Simulation summary

wurtz-stannite AgCd2GaS4 was studied in rev-vdW-DF2, where its unit-cell volume (16 atoms) equals 376.8 Å³.
Within GGA-PBEsol, Ag2HgS4Si (Pmn21, no. 31) is found to have a unit-cell volume (16 atoms) of 346.5 Å³.